First-principles data

We ran r²SCAN on Al3 Co3 Pt2 (R-3m) and found that its unit-cell volume (hexagonal axes) is 319.2 Å³, its number of formula units Z is 3 and its volume per atom is 13.30 Å³. We ran r²SCAN on Al3 Os4 Ta1 (Im-3m) and found that its unit-cell volume (16 atoms) is 226.7 Å³. We ran PET-OMat-S (machine-learned potential) on Al1 Fe7 N2 (P4/mmm) and found that its unit-cell volume (Z = 1) is 106.7 Å³. When BaPdGa3 (I4mm) is calculated with MACE-MPA-0 (machine-learned potential), the unit-cell volume is 226.8 Å³ and the number of formula units Z is 2. We ran r²SCAN on hcp Hf (P63/mmc) and found that its unit-cell volume is 44.42 Å³ and its number of atoms in the cell is 2. When Co3 Rh1 Sn2 Ti2 (Pn-3m) is calculated with r²SCAN, the unit-cell volume (16 atoms) is 231.8 Å³ and the volume per atom is 14.49 Å³. When Bi4 K1 Rb3 Sr4 (I4mm) is calculated with MACE-MPA-0 (machine-learned potential), the unit-cell volume is 1112 Å³ and the number of formula units Z is 2. When Al2 Bi1 S4 (P4/nnc) is calculated with r²SCAN, the unit-cell volume (Z = 4) is 693.6 Å³. We ran rev-vdW-DF2 on manganese phosphorus trisulfide (MnPS3) (C2/m) and found that its unit-cell volume is 398.8 Å³ and its number of atoms in the cell is 20. When Ca2Rh3Sb (R-3m) is calculated with BLYP, the unit-cell volume (hexagonal axes, 18 atoms) is 371.2 Å³ and the volume per atom is 20.62 Å³. We ran rev-vdW-DF2 on I1 Rh1 Te1 (P3m1) and found that its unit-cell volume (3 atoms) is 81.90 Å³. We ran PW91 on rock salt magnesium sulfide and found that its unit-cell volume (Z = 4) is 143.3 Å³. When Cs1 K1 Li2 Se4 Zr1 (P2) is calculated with GGA-PBEsol, the unit-cell volume is 266.7 Å³, the number of formula units Z is 1 and the volume per atom is 29.64 Å³. We ran r²SCANh on MnGa4 (Im-3m) and found that its unit-cell volume (10 atoms) is 175.4 Å³. We ran r²SCAN+rVV10 on beta-selenium dioxide and found that its unit-cell volume (12 atoms) is 167.2 Å³. We ran PBE0 on B2 HfRu (Pm-3m) and found that its unit-cell volume (Z = 1) is 33.74 Å³.